{"compound": "GeZr4S3Se7", "space_group": "No. 156", "method": "SevenNet-l3i5+D3(BJ) (machine-learned potential)", "softest optical mode frequency at q = 0 (negative if unstable) [cm-1]": 13.04}
{"compound": "Al3BP3As", "space_group": "No. 25", "method": "GGA-PBEsol", "softest optical mode frequency at q = 0 (negative if unstable) [cm-1]": 85.77}
{"compound": "SrAl2Ge2O8", "space_group": "No. 147", "method": "PET-OMat-S (machine-learned potential)", "softest optical mode frequency at q = 0 (negative if unstable) [cm-1]": 85.32, "mean phonon thermal conductivity κph at a temperature of 300 K [W/m·K]": 4.105, "κ_lat ⊥ c at 300 K [W/m·K]": 4.464, "lattice thermal conductivity κL along c at 300 K [W/m·K]": 3.386, "average κL at 300 K (isotopically pure) [W/m·K]": 4.127}
{"compound": "Ni2CuZn", "space_group": "No. 12", "system": "in the unit cell of Ir2CuZn", "method": "HSE", "remark": "doubtful", "softest optical mode frequency at q = 0 (negative if unstable) [cm-1]": -153.6}
{"compound": "LiTlO2", "space_group": "No. 156", "method": "GGA-PBEsol", "softest optical mode frequency at q = 0 (negative if unstable) [cm-1]": 160.8}
{"compound": "Ti4ZnPd", "space_group": "No. 65", "method": "GGA-PBEsol", "softest optical mode frequency at q = 0 (negative if unstable) [cm-1]": 72.52}
{"compound": "Sr2AuZn", "space_group": "No. 160", "method": "HSE", "softest optical mode frequency at q = 0 (negative if unstable) [cm-1]": 68.62}
{"compound": "BaMg2LaMn", "space_group": "No. 123", "method": "SevenNet-l3i5 (machine-learned potential)", "softest optical mode frequency at q = 0 (negative if unstable) [cm-1]": -92.95}
{"compound": "Ca4La4IrRu", "space_group": "No. 139", "system": "+1% biaxial strain parallel to (001)", "method": "GGA-PBEsol", "softest optical mode frequency at q = 0 (negative if unstable) [cm-1]": -38.10}
{"compound": "Cd2Zn2Se3Te", "space_group": "Pm", "system": "+2.25% shear strain between [001] and [010]", "method": "GGA-PBEsol", "softest optical mode frequency at q = 0 (negative if unstable) [cm-1]": 32.84}
{"compound": "Ti2PtIrCu2Al2", "space_group": "No. 115", "method": "GGA-PBEsol", "softest optical mode frequency at q = 0 (negative if unstable) [cm-1]": 55.80, "ρab (phonon-limited, 300 K) [μΩ cm]": 84.84, "phonon-limited resistivity along the c axis at 300 K [μΩ cm]": 87.40, "electron-phonon coupling strength λ": 0.654, "electron MFP at 300 K [nm]": 1.937}
{"compound": "dicalcium cuprate", "space_group": "No. 71", "method": "PET-OMat-S (machine-learned potential)", "softest optical mode frequency at q = 0 (negative if unstable) [cm-1]": 150.4}